Calculated properties

Calculations on ilmenite-type ZnGeO3 (space group R-3) with r²SCAN yield a calculated smallest direct band-gap energy E$_g$,dir of 3.36 eV.
As measured, BaSn(PO4)2 (C2/m) has an optical gap of 3.65 eV (UV absorption edge, UV-Vis absorption). Calculations on yavapaiite-type BaSn(PO$_4$)$_2$ with HSE06 yield a calculated smallest direct band-gap energy E$_g$,dir of 6.10 eV, a calculated band gap in the presence of spin-orbit coupling of 5.95 eV and a calculated lowest direct bandgap including spin-orbit interaction of 6.10 eV.
Calculations on copper(II) tetrafluoroborate (space group C2/m) with r²SCAN+U+rVV10 yield an EFG V$_{zz}$ (Cu) of 27.3 ×10²¹ V/m², an electric field gradient asymmetry η at the copper nucleus of 0.43, a Cu quadrupolar coupling constant C$_Q$ (absolute value) of 145 MHz, a highest NQR transition frequency for Cu of 74.6 MHz, an EFG V$_{zz}$ (B) of -0.89 ×10²¹ V/m² and an electric field gradient asymmetry η at the boron nucleus of 0.74.
With DD-PBE0, we obtain for Sr$_3$VN$_3$ (space group Cmcm) (same cell size and shape as Sr$_3$NbN$_3$) a calculated bandgap of 1.6 eV.
With r²SCAN+rVV10, we obtain for RbSrYCl$_6$ (space group P$\bar{3}$1c) a mean Bader effective charge Q$_B$ of Rb of 0.88 e, a mean Bader effective charge Q$_B$ of Sr of 1.63 e, a mean Bader effective charge Q$_B$ of Y of 2.19 e and a mean Bader effective charge Q$_B$ of Cl of -0.78 e.
With r²SCAN+rVV10, we obtain for SbCNS$_3$F$_6$ (space group P$\bar{1}$) a N 2p orbital occupancy per atom of 3.2, a barycentre of the filled part of the N 2p band referenced to the valence band edge E$_v$ of -4.81 eV, a S 3p orbital occupancy per atom of 3.5, a barycentre of the filled part of the S 3p band referenced to the valence band edge E$_v$ of -4.33 eV, a F 2p orbital occupancy per atom of 5.6 and a barycentre of the filled part of the F 2p band referenced to the valence band edge E$_v$ of -4.35 eV.
Calculations on the P4/nmm NdSF(001)/Cmcm Ta$_3$N$_5$(001) interface with r²SCAN+rVV10 with HSE06 band edges (remark: 4f levels left out) yield a VBO (film relative to the substrate) of -1.12 eV and a CBO (film relative to the substrate) of -1.31 eV.
Calculations on Ca$_2$TlIO$_6$ (space group R3) with r²SCAN yield a lowest optical phonon frequency at Γ (imaginary shown as negative) of 66.06 cm-1, a mean clamped-ion dielectric constant of 3.811 and a long-wavelength refractive index n$_∞$ averaged over polarisation directions of 1.952.
With r²SCAN, we obtain for a random alloy of Cu$_2$Cd$_{0.75}$Fe$_{0.25}$GeSe$_4$ (space group I$\bar{4}$2m) a mean absolute spin magnetic moment within Fe atomic spheres of 3.30 μB.
With r²SCAN, we obtain for Mg$_2$InSbN$_4$ (space group Pmn2$_1$) (at a temperature of 300 K) a frequency below which phonons contribute 50% of κ$_L$ in 100 nm grains of 100 cm-1 and a frequency below which phonons contribute 90% of κ$_L$ in 100 nm grains of 258 cm-1.
With r²SCAN, we obtain for Zr$_7$N$_6$H$_2$ (space group P6$_3$/mmc) a bulk modulus K of 236 GPa.
With r²SCAN+rVV10, we obtain for Sb1 Si1 Te3 (space group R-3) (temp. 300 K) a heat-carrier mean free path (median) of 34 nm, a median group velocity of heat-carrying phonons of 1.6 km s⁻¹ and a median heat-carrier lifetime of 20 ps.
With r²SCAN+rVV10, we obtain for BaSb2 (space group P21/m) a PDOS(E$_F$) of barium 5d orbitals per eV per atom of Ba of 0.040, a PDOS(E$_F$) of antimony 5s orbitals per eV per atom of Sb of 0.011 and a PDOS(E$_F$) of antimony 5p orbitals per eV per atom of Sb of 0.082.
With r²SCAN, we obtain for Li$_2$AgPb (space group F$\bar{4}$3m) a σ$_{abs}$/V for a small spherical nanoparticle in water at λ = 400–700 nm of 24 μm²/μm³ and a σ$_{abs}$/V for a small spherical nanoparticle in water at λ = 700–1350 nm of 5.6 μm²/μm³.
Calculations on La3Rh4Sn2 (space group C2/m) with r²SCAN yield a Fermi-level density of states g(E$_F$) in the presence of SOC of 0.51 per eV per atom.
Calculations on Mn$_6$Si$_2$B (space group P$\bar{6}$2m) with r²SCAN yield a bulk modulus K of 133 GPa.
With r²SCAN+rVV10, we obtain for C$_{14}$H$_{32}$I$_4$P$_2$Se$_2$ (space group P$\bar{1}$) a bulk modulus K of 11 GPa.
With r²SCAN, we obtain for CaAsS$_3$ (space group P2$_1$/c) a 11 component of the elastic stiffness tensor in Voigt notation of 56.3 GPa, a 12 component of the elastic stiffness tensor in Voigt notation of 23.7 GPa, a 13 component of the elastic stiffness tensor in Voigt notation of 20.4 GPa, a 22 component of the elastic stiffness tensor in Voigt notation of 58.4 GPa, a 23 component of the elastic stiffness tensor in Voigt notation of 28.5 GPa and a 33 component of the elastic stiffness tensor in Voigt notation of 44.0 GPa.
With r²SCAN, we obtain for Ba$_3$Al$_2$SnGe (space group Imm2) (remark: metallic, and in good metals electrons carry most of the heat) a B/G ratio of 1.55, a longitudinal sound velocity of 3.75 km s⁻¹, a v$_t$ of 2.21 km s⁻¹, an average elastic wave velocity v$_m$ of 2.45 km s⁻¹, a Debye temp. of 225 K and a glass limit of κ$_{lat}$ of 0.43 W m⁻¹ K⁻¹.
Calculations on W$_3$Ge (space group Pm$\bar{3}$n) with r²SCAN yield a real permittivity ε′ at 633 nm of 18 and an imaginary relative permittivity (2nk) at 633 nm of 25.
Calculations on SrPbCuO$_2$F$_2$ (space group Cmcm) with SevenNet-0 (machine-learned potential) yield a ΔH$_f$ of -2.0 eV atom⁻¹.
With EAM (force field), we obtain for CoPt$_3$Al$_4$ (space group R3) (P = 4.5 GPa) a lowest optical phonon frequency at Γ (imaginary shown as negative) of 57.42 cm-1.
Calculations on Cs3LaBi2Te6 (space group C2/m) with r²SCAN+rVV10 yield a Cs 5p orbital occupancy per atom of 6.0, a barycentre of the filled part of the Cs 5p band referenced to the valence band edge E$_v$ of -8.32 eV, a La 5d orbital occupancy per atom of 1.8, a La 4f orbital occupancy per atom of 0.2, a barycentre of the filled part of the La 4f band referenced to the valence band edge E$_v$ of -0.46 eV and a Bi 6s orbital occupancy per atom of 2.0.
With r²SCAN, we obtain for thorium sesquiselenide (space group P4$_2$/nmc) a density ρ of 8.48 g/cm³, a decomposition energy ΔE$_d$ (compound minus competing phases) of 57 meV per atom, a cohesive energy (E$_{coh}$) of 5.80 eV atom⁻¹ and a total DOS at the Fermi energy of 0.47 per eV per atom.
With HSE06, we obtain for KLi$_3$Pa$_2$S$_6$ (space group C2/m) a calculated bandgap of 1.9 eV.
With HSE06, we obtain for AlGa$_3$P$_4$ (space group P3m1) ([0001]–[1$\bar{1}$00] shear strain: +3.6%) an average nearest-neighbour interatomic distance of 2.358 Å, a shortest Ga–neighbor distance in the first coordination shell of 2.356 Å and a d$_{max}$ from Ga to its first coordination shell of 2.377 Å.
Calculations on Mg$_4$PdIn$_2$ (space group Cmmm) with r²SCAN yield a Pd 4d orbital occupancy per atom of 9.6, an occupied Pd 4d band center relative to the Fermi level of -3.28 eV, an In 5s orbital occupancy per atom of 1.5, an occupied In 5s band center relative to the Fermi level of -5.86 eV, an In 5p orbital occupancy per atom of 3.1 and an occupied In 5p band center relative to the Fermi level of -2.74 eV.
Calculations on Ni$_2$MoO$_6$ (space group P4$_2$/mnm) with r²SCAN+U yield a calculated smallest direct band-gap energy E$_g$,dir of 0.92 eV.
With r²SCAN, we obtain for the (0 0 1) face of Cu$_3$SnF$_8$ (space group C222) (half a layer of CuF$_2$ termination above Cu) a vacuum work function of 5.2 eV.
With r²SCAN, we obtain for Hf$_4$TiRu$_5$ (space group P4/mmm) a DOS at E$_F$ of 0.19 per eV per atom.
Calculations on CaIn(BO$_3$)$_2$ (space group R$\bar{3}$) with HSE06 yield a calculated bandgap of 0.0 eV.
Calculations on C$_{18}$H$_{11}$BrN$_3$O$_4$Re (space group P$\bar{1}$) with r²SCAN+rVV10 yield an E_above_hull of 231 meV per atom, a cohesive energy (E$_{coh}$) of 5.48 eV atom⁻¹, a density ρ of 2.33 g/cm³ and a ΔH$_f$ (incl. SOC) of -0.216 eV atom⁻¹.